Q: What does DFT-r2SCAN give for the (21-30) face of K$_6$MgO$_4$ in P6$_3$mc, hexagonal (K-terminated, with K (out of KMgO), K, half a layer of O, half a layer of O, 2 K, half a layer of O, MgO (out of KMgO) and K beneath) (remark: The ionisation energy lies outside the usual range, so it may be wrong)?
A: The calculated surface bandgap E$_g$ is 0.96 eV.

Task: estimate the r²SCAN with HSE06 band edges result for Mo/CdZnTe$_2$(001) (remark: this method failed a lab check: a barrier's change between two contacts on one III–V crystal; this method failed a lab check: a barrier's change between two nitrides or other such compounds on Si or Ge).
Answer: electron injection barrier 0.82 eV

Q: What does DFT-r2SCAN give for Hf$_3$VIr$_{12}$ in P4/mmm, tetragonal?
A: The R at λ = 450 nm is 59 %, the R at λ = 550 nm is 61 %, the R at λ = 633 nm is 60 % and the R at λ = 650 nm is 58 %.

Q: What does r²SCAN+U+rVV10 give for BaMnO$_2$I in Cmcm, orthorhombic?
A: The electron density-of-states effective mass is 6.4 m₀, the effective density of states in the conduction band at 300 K is 4.1e+20 cm⁻³, the energy separation to the next conduction band of the same spin is 0.48 eV, the effective hole mass is 1.2 m₀, the density-of-states mass m$_d$* for holes is 3.6 m₀ and the effective density of states in the valence band at 300 K is 1.7e+20 cm⁻³.

Q: What does DFT-r2SCAN give for ZrCoSn in P-62m?
A: The rms displacement of Zr along c at 298 K is 0.067 Å, the u$_{rms}$,⊥c(Zr, 298 K) is 0.069 Å, the rms displacement of Co along c at 298 K is 0.097 Å, the u$_{rms}$,⊥c(Co, 298 K) is 0.068 Å, the rms displacement of Sn along c at 298 K is 0.069 Å and the u$_{rms}$,⊥c(Sn, 298 K) is 0.065 Å.

Q: What does PBEsol+D3 give for SrCaSnO$_4$ in Pmc2$_1$, orthorhombic?
A: The m$_e$* is 0.36 m₀.

Task: estimate the r²SCAN+rVV10 result for Ti$_2$GeAs$_3$ in P-4m2, tetragonal.
Answer: electronic density of states near the Fermi level (within about 0.2 eV) 0.325 states/eV per atom

Task: estimate the DFT-HSE06 result for Ag2InAlTe4 in I-4.
Answer: calculated minimum direct band gap 1.52 eV, calculated electronic band gap E$_g$ with SOC included 1.30 eV and calculated smallest direct gap including spin–orbit coupling (SOC) 1.30 eV

Task: estimate the DFT-r2SCAN result for LaPdIrO6 in P-31c.
Answer: average La Bader charge 2.29 e, average Pd Bader charge 1.51 e, average Ir Bader charge 2.08 e and average O Bader charge -0.98 e

Q: What does DFT-r2SCAN give for Ruddlesden–Popper KLaTiO$_4$?
A: The Pugh's ductility index (B/G) is 2.10, the speed of sound (longitudinal) is 5.89 km/s, the shear sound velocity is 3.18 km/s, the v$_m$ is 3.55 km/s, the θ$_D$ is 436 K and the minimum lattice thermal conductivity is 1.2 W/(m K).

Task: estimate the r²SCAN+rVV10 result for Rb$_2$MnSiS$_4$ in Fddd, orthorhombic.
Answer: K$_0$ 20 GPa

Task: estimate the DFT-r2SCAN result for BaPt2In2 in I4/mmm.
Answer: N(E$_F$) with SOC 0.39 per eV per atom